Computed values

Compound & Space group & Functional & B$_0$ [GPa] \\
\hline
NiV$_2$F$_{12}$ & P-1, No. 2 & rVV10 & 24 \\
Bi2In2Se5 & P-3m1 & r²SCAN+rVV10 & 40 \\
TaPdPtCu & I-4m2, No. 119 & DFT-r2SCAN & 239 \\
Hf$_5$AlSn$_2$ & I4/mcm, No. 140 & DFT-r2SCAN & 123 \\
Ca$_2$Mg$_3$Pd$_2$ & C2/m, No. 12 & DFT-r2SCAN & 50 \\
AgNiCo$_4$S$_8$ & F-43m, No. 216 & DFT-r2SCAN & 107 \\
Cs$_2$PaSeI$_5$ & I4mm, No. 107 & r²SCAN+rVV10 & 14 \\
C2H8NO3P & P212121 & r²SCAN+rVV10 & 22 \\
WRh & Pmma, No. 51 & DFT-r2SCAN & 314 \\
Tl3TaSe4 & I-43m & r²SCAN+rVV10 & 26 \\
Mg$_3$Rh$_2$ZnIn$_3$ & P-62m, No. 189 & DFT-r2SCAN & 84 \\
Rh$_2$ZnAl & Fm-3m, No. 225 & DFT-r2SCAN & 208 \\